Simulation summary

WCrF6 (R-3, #148), T = 600 K
functional: r²SCAN+U
κ_L along a in a single 100 nm grain: 3.2 W/(m·K)
κ_L along b in a single 100 nm grain: 3.2 W/(m·K)
lattice thermal conductivity κ_L of an individual 100 nm crystallite along the c axis: 4.2 W/(m·K)

Ge3Si6C (R3m, #160), +1% biaxial strain parallel to (0001)
functional: DFT-PBEsol
volume per atom: 19.1 Å^3/atom

MgBaH4 (Cmcm, #63), valence-band holes
functional: HSE06 + spin-orbit coupling
thermoelectric power at room temperature and a carrier density of 1e+18 cm⁻³: 418 μV/K
thermoelectric power at room temperature and a carrier density of 1e+19 cm⁻³: 226 μV/K
thermoelectric power at room temperature and a carrier density of 1e+20 cm⁻³: 77 μV/K

CdSiAsP (Cc, #9)
functional: DFT-r2SCAN
highest electromechanical coupling k² in the thickness-shear mode: 0.5 %
highest e_31,f under substrate clamping: 0.18 C m⁻²
maximum thin-film energy harvesting figure of merit: 0.3 GPa

ZnGeSe2 (P3m1, #156), T = 300 K
functional: r²SCAN+rVV10
wavenumber below which vibrational modes carry 50% of the heat current: 41 cm⁻¹
wavenumber below which vibrational modes carry 90% of the heat current: 86 cm⁻¹

VScO2Cl2 (Pmm2, #25)
functional: PBEsol+DMFT
largest screened d-shell local moment in the paramagnetic phase: 1.971 μ_B
largest instantaneous d-electron local moment: 2.166 μ_B

C4H8CuN2O4 (P21/c, #14)
functional: r²SCAN+rVV10
N 2p orbital occupancy per atom: 4.0
centre of gravity of the occupied N 2p states with respect to the top of the valence band: -6.04 eV
H 1s orbital occupancy per atom: 0.5
centre of gravity of the occupied H 1s states with respect to the top of the valence band: -6.42 eV
Cu 3d orbital occupancy per atom: 9.3
centre of gravity of the occupied Cu 3d states with respect to the top of the valence band: -2.19 eV

GaCuGe2P4 (I-4, #82)
functional: r²SCAN+rVV10
E_form: -0.24 eV per atom

BiPtBaAs (Cmcm, #63)
functional: r²SCAN+rVV10
Drude plasma frequency: 3.92 eV
rms band velocity at the Fermi level: 6.58 ×10⁵ m/s
figure of merit ρ_0λ: 22.1 ×10⁻¹⁶ Ω m²
minimum plasma frequency: 2.71 eV
largest principal plasma frequency: 4.94 eV
resistivity–mean free path product along the best axis: 15.2 ×10⁻¹⁶ Ω m²

ordered Cs0.2K0.8Br (Immm, #71)
functional: DFT-HSE06
calculated minimum vertical gap between the valence and conduction bands: 5.56 eV
bandgap calculated with spin–orbit coupling (SOC): 5.39 eV
calculated SOC-corrected minimum direct gap: 5.39 eV

GaMn2ZnO6 (P1, #1)
functional: r²SCAN+U
Pugh's ratio B/G: 2.42
compressional wave velocity: 7.35 km/s
S-wave velocity V_S: 3.79 km/s
mean acoustic wave velocity: 4.25 km/s
T_D: 590 K
κ_min: 1.8 W/(m·K)

Li2MnSiO4 (Pmn21), neutral O vacancy
functional: r²SCAN+U
vacancy-induced change in total magnetic moment: 0.00 μ_B

SnKPS4 (P21/c, #14), In_Sn
functional: r²SCAN with HSE06 band edges
ZPL (e⁻ capture at q = 0): 1.45 eV
relaxation energy for electron capture in charge state 0: 0.89 eV
⟨ħω⟩ (e⁻ capture, initial q = 0): 24 meV
lower-bound Huang-Rhys factor for capture of an electron by the defect with charge 0: 36.9
classical nonradiative multiphonon (NMP) barrier for electron capture in charge state 0: 0.09 eV
PL band maximum ħω_max for radiative capture of a CBM electron in charge state 0: 0.56 eV

molybdenum ferrite (Fe2MoO4) (C2/m, #12)
functional: r²SCAN+U
convex hull distance ΔE_hull: 0.0 meV atom⁻¹
volumetric mass density: 5.64 g/cm³

cubic Au(100)/tetragonal Ca4Bi2O(001)
functional: r²SCAN+rVV10
remark: this method failed a lab check: work of separation
separation work: 1.46 J m-2

CuNa2Rb3P2 (P63/mmc, #194)
functional: r²SCAN+rVV10
average Bader volume of Rb: 30.0 Å^3
average Bader volume of Na: 12.8 Å^3
average Bader volume of Cu: 24.0 Å^3
average Bader volume of P: 47.4 Å^3

C16H8Br2As2O2 (P21/c)
functional: MACE-MPA-0+D3(BJ) (machine-learned potential)
remark: doubtful: the cells may differ in a second way, such as a distortion that only some of them made, so their differences needn't come from the stated change
lowest optical phonon frequency at Γ (imaginary shown as negative): 27.91 cm⁻¹

Co2MgCaGe2 (P-3m1, #164)
functional: DFT-r2SCAN
average net Bader charge per Ca atom: 1.41 e
average net Bader charge per Mg atom: 1.60 e
average net Bader charge per Co atom: -0.54 e
average net Bader charge per Ge atom: -0.96 e

Ir3CoTi2 (R-3m, #166)
functional: MACE-MPA-0 (machine-learned potential)
E_form: -0.46 eV per atom

TiCu2Cs2S4 (P42/mcm, #132)
functional: r²SCAN+rVV10
Pugh's ratio B/G: 1.60
compressional wave velocity: 4.09 km/s
S-wave velocity V_S: 2.39 km/s
mean acoustic wave velocity: 2.65 km/s
T_D: 273 K
κ_min: 0.59 W/(m·K)

YCeCl5 (P21/m, #11)
functional: r²SCAN+U
depth of the other spin channel's band edge below the valence band maximum: 3.80 eV
spin splitting between the conduction band edges: 0.17 eV

Ru2SrRbO8 (C2/m, #12)
functional: DFT-r2SCAN
Sr NQCC (absolute value): 59.0 MHz
highest Sr NQR frequency: 9.83 MHz
EFG tensor eigenvalue V_zz for Ru: -2.90 ×10²¹ V/m²
η_Q(Ru): 0.01
Ru NQCC (absolute value): 32.2 MHz
highest Ru NQR frequency: 9.66 MHz

barite (barium sulfate), Sr_Ba, Δμ at the growth limit of lowest defect ΔH_f
functional: r²SCAN with HSE06 band edges
defect formation energy ΔH_D,q (q = 0, E_F = E_V): -0.02 eV
defect formation energy ΔH_D,q (q = -2, E_F = E_V): 12.46 eV

FrSbCl6 (C2/c, #15)
functional: r²SCAN+rVV10
density of states effective mass for electrons: 1.8 m_e
N_C (300 K): 6.1e+19 cm⁻³
spacing of the two lowest CBs: 0.00 eV
effective mass (holes): 5.8 m_e
hole density-of-states effective mass: 5.6 m_e
effective density of states in the valence band at room temperature: 3.3e+20 cm⁻³